{"formula": "Al₅BN₆", "sg": "P6̄2m", "xc": "rev-vdW-DF2", "cell volume V [Å³]": 142.0, "number of formula units Z": 1, "volume per atom [Å³]": 11.83}
{"formula": "cesium hexachlorotantalate(V) (CsTaCl₆)", "sg": "C2/m", "xc": "PET-OMat-S (machine-learned potential)", "unit cell volume (16 atoms) [Å³]": 590.3, "volume per atom [Å³]": 36.90}
{"formula": "RbAlS2", "sg": "C2/c", "xc": "DFT (LDA)", "conventional cell volume (Z = 4) [Å³]": 413.2}
{"formula": "Au3SnSb2", "sg": "Fmmm", "xc": "hybrid DFT (HSE06)", "unit cell volume (24 atoms) [Å³]": 557.9}
{"formula": "Sc₆PtS₂", "sg": "P6̄2m", "xc": "DFT-PBEsol", "volume of the conventional unit cell (9 atoms) [Å³]": 165.3, "volume per atom [Å³]": 18.37}
{"formula": "LuMn₄Al₈", "sg": "I4/mmm", "xc": "MACE-MPA-0 (machine-learned potential)", "unit cell volume (Z = 2) [Å³]": 385.2, "volume per atom [Å³]": 14.82}
{"formula": "Sr4Ir4Ga2PbGe", "sg": "I4mm", "xc": "PET-OMAD-S (machine-learned potential)", "unit cell volume [Å³]": 565.4, "number of formula units Z": 2, "volume per atom [Å³]": 23.56}
{"formula": "LiSr2MnH6", "sg": "Fm-3m", "xc": "DFT (r2SCAN)", "unit cell volume [Å³]": 418.0, "number of atoms in the cell": 40}
{"formula": "LaCuGa", "sg": "P63/mmc", "xc": "PET-OMAD-S (machine-learned potential)", "cell volume V (6 atoms) [Å³]": 124.8, "volume per atom [Å³]": 20.80}
{"formula": "Fe₂CrO₆", "sg": "R3m", "xc": "r2SCAN+U", "volume of the unit cell (hexagonal axes, Z = 6) [Å³]": 706.9, "volume per atom [Å³]": 13.09}
{"formula": "Nb₄ReZnSi₉", "sg": "C2", "xc": "DFT (r2SCAN)", "unit cell volume [Å³]": 1288, "number of formula units Z": 6}
{"formula": "Ca2GeO4", "sg": "Fd-3m", "xc": "DFT (r2SCAN)", "cell volume V (Z = 8) [Å³]": 723.0}
{"formula": "fluorite calcium fluoride", "xc": "MS2", "cell volume [Å³]": 161.8, "number of formula units Z": 4, "volume per atom [Å³]": 13.48}
{"formula": "tungsten (W)", "sg": "Im3̄m", "xc": "AM05", "cell volume [Å³]": 31.28, "number of atoms in the cell": 2}
{"formula": "C₆H₄S₄", "sg": "P2₁/c", "xc": "r2SCAN+rVV10", "unit cell volume (Z = 4) [Å³]": 754.3}
{"formula": "calcium diphosphate (Ca₂P₂O₇)", "sg": "C2/m", "xc": "DFT (r2SCAN)", "conventional cell volume (Z = 2) [Å³]": 287.1}
{"formula": "Ga4TeSeS2", "sg": "P3m1", "xc": "r2SCAN+D3(BJ)", "volume of the conventional unit cell [Å³]": 194.9, "number of formula units Z": 1}
{"formula": "Hf2GeSiO8", "sg": "I-4", "xc": "SevenNet-l3i5 (machine-learned potential)", "unit cell volume [Å³]": 245.3, "number of formula units Z": 2, "volume per atom [Å³]": 10.22}
{"formula": "Li₂AlBSe₄", "sg": "C2", "xc": "DFT-PBEsol", "remark": "doubtful: it relaxed to a cell whose proportions differ from the given one's by over 8%", "unit-cell volume (16 atoms) [Å³]": 325.7, "volume per atom [Å³]": 20.36}
{"formula": "InAlSbAs", "sg": "P3m1", "xc": "PET-MAD-S 1.6+D3(BJ) (machine-learned potential)", "unit cell volume [Å³]": 113.9, "number of atoms in the cell": 4, "volume per atom [Å³]": 28.47}
{"formula": "AlW₃", "sg": "Fm3̄m", "xc": "LAK", "unit cell volume [Å³]": 252.4, "number of atoms in the cell": 16}
{"formula": "PbBi", "sg": "P6̄m2", "xc": "DFT-PBEsol", "unit cell volume (Z = 1) [Å³]": 60.23, "volume per atom [Å³]": 30.11}
{"formula": "Ruddlesden-Popper Sr₂ZrO₄", "xc": "rigid-ion Morse (force field)", "unit cell volume (14 atoms) [Å³]": 221.7, "volume per atom [Å³]": 15.84}
{"formula": "NdOI", "sg": "P4/nmm", "xc": "r2SCAN+D3(BJ)", "remark": "doubtful: the cell isn't fully relaxed", "unit cell volume [Å³]": 150.7, "number of formula units Z": 2, "volume per atom [Å³]": 25.12}
{"formula": "Mo₃Co", "sg": "Cmmm", "xc": "EAM (force field)", "remark": "doubtful: it relaxed to a cell whose proportions differ from the given one's by over 8%", "cell volume V (Z = 2) [Å³]": 118.7}
{"formula": "CdHgTe2", "sg": "P3m1", "xc": "DFT (LDA)", "unit-cell volume [Å³]": 133.6, "number of atoms in the cell": 4}
{"formula": "NiMnFeO₄", "sg": "Imma", "xc": "r2SCAN+U", "volume of the conventional unit cell (Z = 4) [Å³]": 292.3, "volume per atom [Å³]": 10.44}
{"formula": "Ho₄AlSe₂", "sg": "Cmcm", "xc": "r2SCAN+rVV10", "volume of the unit cell (Z = 4) [Å³]": 712.3}
{"formula": "FrAgSnCl₂F₄", "sg": "C2", "xc": "hybrid DFT (HSE06)", "unit cell volume [Å³]": 480.4, "number of atoms in the cell": 18, "volume per atom [Å³]": 26.69}
{"formula": "Hf₂ZrTaSi₈", "sg": "C222", "xc": "DFT-PBE", "cell volume V (24 atoms) [Å³]": 380.7, "volume per atom [Å³]": 15.86}
{"formula": "Cu2NiSn", "sg": "Pm", "xc": "MACE-MPA-0 (machine-learned potential)", "volume of the unit cell (Z = 2) [Å³]": 110.7, "volume per atom [Å³]": 13.84}
{"formula": "NaSnI3", "sg": "Cmc21", "xc": "rVV10", "volume of the conventional unit cell (Z = 4) [Å³]": 784.7}